At the GGA-PBEsol level, SrPd2Si2 (space group P4/nmm, tetragonal) shows a calculated E_gap of 0.00 eV.

At the WC level, fcc La (space group Fm-3m, cubic) shows a N(E) within ~0.2 eV of EF of 1.774 states/eV per atom and a mean magnitude of the group velocity on the Fermi surface of 4.680 10⁵ m/s.

At the perturbation theory (r²SCAN) level, alpha-TeO2 (space group P41212) (temperature: 300, bands: hse06, carriers: holes, doping: 19) shows an ε∞ (AMSET input) of 5.0.

According to r²SCAN+rVV10, CuGeSiP3 (space group Cc, monoclinic) has a mh* along the heaviest direction of 14.61 m_0, a separation ΔE between the top valence band and the next lower band at the hole band edge of 0.20 eV, a smallest separation ΔE_min to the next band for near-edge hole states of 0.13 eV, an averaged effective mass of the heavier carrier type (electron or hole) of 0.40 m_0 and an electron–hole directional contrast of 18.3.